DFT results

Q: What does DFT-r2SCAN give for hexagonal B1 Bi1 Zr2 (P6_3/mmc, no. 194)?
A: The asymmetry parameter η of the Bi EFG tensor is 0.00, the unsigned quadrupole coupling constant (QCC) of Bi is 696 MHz and the highest zero-field quadrupole resonance frequency of the Bi nuclei is 116 MHz.

Task: estimate the DFT-r2SCAN result for orthorhombic Ca2 Ge1 Sr1 (Cmcm, no. 63).
Answer: asymmetry parameter η of the Sr EFG tensor 0.19 and asymmetry parameter η of the Ca EFG tensor 0.95

Task: estimate the DFT-r2SCAN result for MoPt2Ag (P4/mmm).
Answer: asymmetry parameter η of the Mo EFG tensor 0.00, Vzz at the Ag nucleus 2.02 ×10²¹ V/m² and asymmetry parameter η of the Ag EFG tensor 0.00

Q: What does DFT-r2SCAN give for spinel Lu2MgS4?
A: The asymmetry parameter η of the S EFG tensor is 0.00, the unsigned quadrupole coupling constant (QCC) of S is 4.48 MHz and the highest zero-field quadrupole resonance frequency of the S nuclei is 2.24 MHz.